Crystal, Symmetry, Method, Result
ZrIn2Sb, P4mm, r²SCAN, cell volume (Z = 1) 95.04 Å³; volume per atom 23.76 Å³
Li3 Ni2 O6 Sb1, No. 12, r²SCAN+U, cell volume (Z = 2) 224.6 Å³
Mo3 Pt2 W3, No. 115, EAM (force field), cell volume 135.3 Å³; number of formula units Z 1; volume per atom 16.91 Å³
C20H18N4O4, P-1, r²SCAN+rVV10, cell volume 410.3 Å³; number of atoms in the cell 46; volume per atom 8.920 Å³
Sc4C2Bi, R-3m, r²SCAN, "cell volume (hexagonal axes, Z = 3) 389.3 Å³"
C6 Li1 Y9, No. 162, r²SCAN, cell volume (Z = 1) 346.7 Å³
Cd1 Pb3 Se4, No. 221, r²SCAN+rVV10, cell volume 219.4 Å³; number of atoms in the cell 8
Ni3ZnO7, R-3, HSE06, "cell volume (hexagonal axes, Z = 6) 668.8 Å³"
Mo1 S4 Ta1, No. 6, PBE+D3(BJ), cell volume 106.5 Å³; number of atoms in the cell 6; volume per atom 17.76 Å³
hcp Ag, P63/mmc, r²SCAN+SOC, cell volume (2 atoms) 34.55 Å³
Cl3 Cs2 F3 Tl2, No. 160, PET-MAD-S 1.6+D3(BJ) (machine-learned potential), cell volume (hexagonal axes) 811.3 Å³; number of formula units Z 3; volume per atom 27.04 Å³
C2 Mo1 Ta1, No. 156, r²SCAN, cell volume 100.5 Å³; number of formula units Z 2; volume per atom 12.56 Å³